First-principles data

| formula | symmetry | functional | result |
|---|---|---|---|
| Nb2Si | I4/mcm | DFT-r2SCAN | superconducting gap parameter Δ 0.049 meV; London penetration depth λL 71 nm; ξ 1000 nm; electronic specific heat coefficient γ including electron-phonon enhancement 5.7 mJ/(K² mol of formula units); density of states at the Fermi level for both spins 0.58 per eV per atom; plasma frequency 3.3 eV |
| P3 Pd1 | #204 | DFT-r2SCAN | superconducting gap parameter Δ 0.97 meV; spread in the pairing gap Δ 42 %; London penetration depth λL 100 nm; ξ 36 nm; electronic specific heat coefficient γ including electron-phonon enhancement 8.4 mJ/(K² mol of formula units); density of states at the Fermi level for both spins 0.54 per eV per atom |
| C4 Nb1 Ti4 | #87 | DFT-r2SCAN | superconducting gap parameter Δ 0.26 meV; spread in the pairing gap Δ 62 %; London penetration depth λL 65 nm; ξ 200 nm; electronic specific heat coefficient γ including electron-phonon enhancement 13 mJ/(K² mol of formula units); density of states at the Fermi level for both spins 0.43 per eV per atom |